First-principles data

Compound	Space group	Case	Method	Defect's donor level by HSE06, below the conduction-band bottom [eV]	Defect's deepest level by HSE06, from the nearer band edge [eV]
Lu3Ga5O12	No. 230	W on the Lu site (W_Lu)	the study of a defect in HSE06 (with r2SCAN's lattice and size correction)	0.61	2.52